When Hf4PdZn3 in P4/mmm is calculated with r²SCAN, the magnetic moment is 0.63 μB/formula unit.

When VRe2O8 in P-3m1, no. 164 is calculated with r2SCAN+rVV10, the net magnetic moment is 0.00 μB per formula unit.

We ran r2SCAN+U on CaLaCrMoO6 in Pc, no. 7 and found that its total magnetic moment is 1.0 μB/formula unit.

We ran GGA-PBEsol on Rb2Nb3Tc3Te6 in P-6, no. 174 and found that its magnetic moment is 0.00 μB/formula unit.

We ran GGA-PBEsol on EuHg3 in P6_3/mmc, no. 194 (remark: not the ground state) and found that its magnetic moment per formula unit is 7.07 μB.

When PtTi16V7O40 in P-1 is calculated with r2SCAN+U (remark: the magnetic order is undecided), the total magnetic moment per formula unit is 3.00 μB.

We ran MS2 on FrCrS2 in R-3m, no. 166 (remark: another spin order may be lower) and found that its net magnetic moment per f.u. is 3.00 Bohr magnetons.

When L12 CrPt3 in Pm-3m, no. 221 is calculated with r2SCANh (remark: in its own antiferromagnetic order), the magnetic moment is 0.00 μB/formula unit.

When Zr2CrN in P-3m1, no. 164 is calculated with r²SCAN, the magnetic moment is 0.00 μB/formula unit.

We ran HSE12s on MnNi2Zn in I4/mmm (remark: doubtful: the run may have ended in a false, metastable or unconverged electronic or spin state; another spin order may be lower) and found that its total spin moment per formula unit is 5.17 μB.

We ran r²SCAN on Zn3(BO3)2 in R3c, no. 161 and found that its magnetic moment is 0.00 μB/formula unit.

When RbBi2ClF6 in P-3m1 is calculated with HSE, the total spin moment is 0.00 μB per formula unit.

When Ca2Ni2GaC in Immm is calculated with r²SCAN, the total magnetic moment per formula unit is 0.00 μB.

When V3Mn2ReCo3Pt3 in P-1, no. 2 is calculated with vdW-DF2 (remark: doubtful; another spin order may be lower), the magnetic moment is 5.02 μB per formula unit.

We ran r2SCAN+U on BaCrF4 in C2/m, no. 12 and found that its magnetic moment per formula unit is 0.00 μB.

We ran r²SCAN on CrReB in Cmc2_1, no. 36 and found that its magnetic moment is 0.30 μB/formula unit.

We ran r2SCAN+rVV10 on V3Sb4 in C2/m, no. 12 and found that its total spin moment is 0.54 μB per formula unit.

We ran r2SCAN+rVV10 on CaMoO4 in I4_1/amd, no. 141 and found that its total spin moment per formula unit is 0.00 μB.

We ran r2SCAN+U on double perovskite Sr2MnUO6 and found that its total magnetic moment is 5.0 μB per formula unit.

When Y3Mn2Co13 in Cmmm, no. 65 is calculated with r²SCAN, the magnetic moment is 27.56 μB per formula unit.

We ran r²SCAN on AuUO4 in P2_1/c, no. 14 and found that its net magnetic moment per f.u. is 0.00 Bohr magnetons.

When LiAlW2N4 in P-3m1, no. 164 is calculated with GGA-PBE, the magnetic moment is 0.00 μB per formula unit.

We ran r²SCAN on NaMnO2 in P2/c, no. 13 and found that its magnetic moment is 0.00 μB per formula unit.

When millerite (NiS) in R3m is calculated with r2SCAN-L, the magnetic moment is 0.00 μB per formula unit.

We ran r²SCAN on Fe3Rh4Ge in P4/mmm, no. 123 (remark: the magnetic order is undecided) and found that its net magnetic moment is 3.89 μB/formula unit.

When Na3Pd8Pb5 in Pm-3m, no. 221 is calculated with r2SCAN+rVV10, the magnetic moment per formula unit is 0.00 μB.

When B20 MnSi is calculated with TPSS, the total spin moment per formula unit is 0.99 μB.

When Li2SiF6 in P321, no. 150 is calculated with r2SCAN+rVV10, the net magnetic moment per f.u. is 0.00 Bohr magnetons.

When Mo3Ag2Si5 in P4/nmm, no. 129 is calculated with r²SCAN, the total magnetic moment per formula unit is 0.00 μB.

When Hf4Zr5N9 in I4/mmm is calculated with r²SCAN, the net magnetic moment per f.u. is 0.00 Bohr magnetons.

We ran r²SCAN on ScNi4As2 in P4_2/mnm, no. 136 and found that its total magnetic moment per formula unit is 0.00 μB.

When rock-salt MnO is calculated with r2SCAN+U, the total magnetic moment is 0.00 μB per formula unit.